DFT results

1. Fm-3m TiN(100) on Fm-3m YN(100): r²SCAN+rVV10 shortest distance across 2.42 Å, interface dipole 0.22 eV
2. CdPd, thin (110)-oriented layer, roughly 11 Å in thickness, outermost Cd sites occupied by Zn: DFT (PBEsol) (remark: doubtful) density of states within about 0.2 eV of the Fermi level 0.403 states/eV per atom
3. Pd₄MnTi (C2/m): r²SCAN + SOC orbital moments (spins along b, Ti) 0.002 μB
4. SrSe₃ (P4̄2₁m), neutral vacancy on the Se sublattice, 4e (0.2, 0.7, 0.49), Se-rich environment: r²SCAN+rVV10 formation energy 0.91 eV
5. CaGe₂–InP(110) interface: DFT (r2SCAN) interface energy 0.02 J/m²
6. sapphire (alumina), Ca substitutional on Al neighboring a vacancy on the Al sublattice: hybrid DFT (HSE06) (remark: Ca_Al–v_Al(-4) may not be converged; Ca_Al–v_Al can rearrange into a lower defect; v_Al can rearrange into a lower defect) binding energy (positive if they attract) (Ca_Al(-1) + v_Al(-3) → Ca_Al–v_Al(-4)) -0.78 eV
7. ScCr2AlO6 (R3), +1.6% uniaxial strain along [0001], other dimensions held: DFT (PBEsol) net magnetic moment 0.60 μB per atom
8. ZnSc₂LaN (P4/mmm): MACE-MPA-0 (machine-learned potential) (remark: without LO-TO splitting) highest zone-center phonon frequency 330 cm⁻¹